Crystal & Space group & Method & Remark & Result \\
\hline
Si3Ge5O16 & P1 & r²SCAN & - & unit cell volume 301.9 Å³; number of formula units Z 1; volume per atom 12.58 Å³ \\
ordered Cd0.8Hg0.2Te & Imm2 & r²SCAN & - & unit cell volume (20 atoms) 706.0 Å³ \\
CaMg2CrSe4 & Fmmm & MACE-MPA-0 (machine-learned potential) & not the ground state & unit cell volume (32 atoms) 699.1 Å³ \\
LaCu3Si2 & P6/mmm & r²SCAN & - & unit cell volume 95.82 Å³; number of formula units Z 1 \\